Calculated properties

Formula  Symmetry  Case  Theory  Theoretical Eg [eV]
Cd6S5Te  R3  at a pressure of 1.5 GPa  optB86b-vdW  0.88